Computed values

r²SCAN+rVV10 run on DyInI3Br [Pc] finished: bulk modulus K = 15 GPa
r²SCAN+rVV10 run on antiperovskite Nd3SnN [Pm-3m] finished: bulk modulus K = 88 GPa
r²SCAN run on LaScPd2Bi2 [R3m] finished: bulk modulus K = 83 GPa
GGA-PBEsol run on aluminum chromium zirconium nitride (AlCrZr₁₂N₁₆) [#123] finished: bulk modulus K = 250 GPa
r²SCAN run on Zr-Fe-Ni compound Zr₂Fe₃Ni₄ [#12] finished: bulk modulus K = 163 GPa
r²SCAN+rVV10 run on ZrSn(BO3)2 [R-3] finished: bulk modulus K = 118 GPa
r²SCAN run on Sc-Pd-Pt-Ag compound Sc₄Pd₂PtAg [#166] finished: bulk modulus K = 118 GPa
PET-OMAD-S (machine-learned potential) run on CdHgMg₄S₂Te₃Se [#8], 1 + 1 superlattice finished: bulk modulus K = 43 GPa
r²SCAN run on Al₅C₃N [#194] finished: bulk modulus K = 180 GPa
GGA-PBEsol run on Heusler ScCu₂In [#225] finished: bulk modulus K = 111 GPa
SG4 run on Pt4SeS3 [I-42m] finished: bulk modulus K = 141 GPa
r²SCAN run on potassium iron fluoride (KFeF₆) [#148] finished: bulk modulus K = 23 GPa
MACE-MPA-0+D3(BJ) (machine-learned potential) run on BaSrOTe [Pma2], 2 + 2 superlattice finished: bulk modulus K = 37 GPa
r²SCAN+rVV10 run on lanthanum magnesium telluride (La₄MgTe₇) [#8] finished: bulk modulus K = 45 GPa
r²SCAN run on Pt5Te4 [P21/c] finished: bulk modulus K = 124 GPa
r²SCAN run on Pd-Au-Zn compound Pd₃Au₂Zn₄ [#12] finished: bulk modulus K = 150 GPa